Calculated properties

compound & symmetry & system & method & remark & unpaired electrons (charge +1) & unpaired electrons (charge 0) \\
\hline
BaLa$_2$ZnO$_5$ & I4/mcm & Al atom occupying a Zn lattice site & r2SCAN with HSE06 band edges & further charges may be stable & 0.00 & 1 \\